formula, symmetry, theory, result
Sc4Pt3, R-3m, DFT (PBEsol), conventional cell volume (hexagonal axes) 399.6 Å³; number of atoms in the cell 21
AlGaSb₂, "R3m, rhombohedral", PET-OMat-S (machine-learned potential), "volume of the conventional unit cell (hexagonal axes, 12 atoms) 361.6 Å³; volume per atom 30.13 Å³"
Ti₂Ge₃Si, "Pmma, orthorhombic", DFT (r2SCAN), unit-cell volume 187.4 Å³; number of atoms in the cell 12; volume per atom 15.62 Å³
Mg₃SeTe₂, "I4̄m2, tetragonal", MACE-MPA-0 (machine-learned potential), unit cell volume 380.1 Å³; number of formula units Z 2
Sb2O3, Fd-3m, optB86b-vdW, unit cell volume (Z = 16) 1382 Å³
AlW₅, "Cmmm, orthorhombic", DFT (r2SCAN), cell volume V (Z = 2) 188.6 Å³
UPb₂Se₄, "Pbam, orthorhombic", r2SCAN+rVV10, volume of the conventional unit cell (14 atoms) 420.8 Å³
chalcopyrite AgGaS2, I-42d, DFT (r2SCAN), conventional cell volume 344.3 Å³; number of formula units Z 4
Ga₂TlRbSe₂Te₂, "F222, orthorhombic", MACE-MPA-0 (machine-learned potential), conventional cell volume 1032 Å³; number of atoms in the cell 32
SnPbSe₂, "R3̄m, rhombohedral", PET-OMAD-S (machine-learned potential), "unit cell volume (hexagonal axes, Z = 3) 328.6 Å³; volume per atom 27.38 Å³"
In₇NP₆, "I4̄m2, tetragonal", GFN1-xTB (tight binding), volume of the unit cell 704.5 Å³; number of formula units Z 2
Ag₂LaAl, "R3̄m, rhombohedral", hybrid DFT (HSE06), unit cell volume (hexagonal axes) 274.1 Å³; number of formula units Z 3
FeRbSiO₄, "Cm, monoclinic", DFT (PBE), unit-cell volume (14 atoms) 250.9 Å³
LiNaCs₂Te₂, "P4̄m2, tetragonal", DFT (r2SCAN), unit-cell volume 230.3 Å³; number of atoms in the cell 6
chalcopyrite-type CuPN₂, -, PET-OMat-S+D3(BJ) (machine-learned potential), cell volume V 151.9 Å³; number of atoms in the cell 16
WNiPt14, P4/mmm, DFT (r2SCAN), cell volume 240.8 Å³; number of formula units Z 1; volume per atom 15.05 Å³